Computed values

Ca₂Ir₃AuGa₄ in P-4m2 by r2SCAN -> average partial charge on calcium by Bader partitioning 1.45 e, average partial charge on iridium by Bader partitioning -1.32 e, average partial charge on gold by Bader partitioning -0.75 e, average partial charge on gallium by Bader partitioning 0.46 e
LaYAg₂ in P4/mmm by r2SCAN -> total magnetic moment per atom 0.03 μB/atom
rammelsbergite (nickel diarsenide) in Pnnm by r2SCAN -> ωp (E ∥ a) 3.9 eV, Drude plasma frequency along b 3.8 eV, plasma energy along the c axis 4.7 eV
Al3Si in Pm-3m by r2SCAN -> bulk elastic modulus 88 GPa
In0.8125Ga0.1875As/In0.25Al0.1875Ga0.5625Sb on In0.8125Ga0.1875As(001) by HSE06 with spin–orbit coupling -> conduction-band offset (In₀.₂₅Al₀.₁₈₇₅Ga₀.₅₆₂₅Sb minus In₀.₈₁₂₅Ga₀.₁₈₇₅As) 1.07 eV, valence-band offset (In₀.₈₁₂₅Ga₀.₁₈₇₅As minus In₀.₂₅Al₀.₁₈₇₅Ga₀.₅₆₂₅Sb) -0.721 eV, calculated energy gap of In₀.₈₁₂₅Ga₀.₁₈₇₅As 0.396 eV, calculated energy gap of In₀.₂₅Al₀.₁₈₇₅Ga₀.₅₆₂₅Sb 0.740 eV
Rb₃ErY₂Se₆ in C2/m by r2SCAN+rVV10 -> electron effective mass 0.53 m_e
NaBa₃Si₂₃ in Pm-3n by r2SCAN (remark: metallic, and in good metals electrons carry most of the heat) -> Pugh ratio (K/G) 1.61, longitudinal acoustic velocity 6.82 km s⁻¹, transverse sound velocity 3.97 km s⁻¹, average sound speed v_avg 4.41 km s⁻¹, TD 482 K, κ_min 1.1 W/m-K
Rb₂MgZn₂Si₂H₁₀ in P-1 by HSE06 -> calculated VBM–CBM gap 4.26 eV
KAg₂SbS₄ in I-42m, CB electrons by HSE06 with spin–orbit coupling -> S (900 K, doping 1e+18 cm⁻³) -474 uV/K, S (900 K, doping 1e+19 cm⁻³) -280 uV/K, S (900 K, doping 1e+20 cm⁻³) -115 uV/K
BaAgZn in P-6m2, (10-11) slab by BEEF-vdW, on RPBE's structures (remark: relaxed again to a volume 8% larger than its try's) -> energy of adsorption Ead of hydrogen at the BEEF-vdW level -0.27 eV, E_ads of CO (BEEF-vdW) -0.51 eV, hydrogen adsorption energy minus CO adsorption energy calculated with the BEEF-vdW functional 0.24 eV
C₈H₂₆Br₆O₄S₄Te in P-1 by r2SCAN+rVV10 -> C45 0.5 GPa, C46 0.0 GPa, C56 -0.7 GPa
Na2PtH6 in Fm-3m, Ag on Na's site, in equilibrium with the phases into which the crystal would decompose by r2SCAN with HSE06 band edges -> energy of formation for net charge +3 with the electron chemical potential at the VBM -0.02 eV, energy of formation for net charge +2 with the electron chemical potential at the VBM -0.39 eV, energy of formation for net charge +1 with the electron chemical potential at the VBM 0.57 eV, energy of formation for net charge 0 with the electron chemical potential at the VBM 1.81 eV, energy of formation for net charge -1 with the electron chemical potential at the VBM 6.73 eV, energy of formation for net charge -2 with the electron chemical potential at the VBM 11.32 eV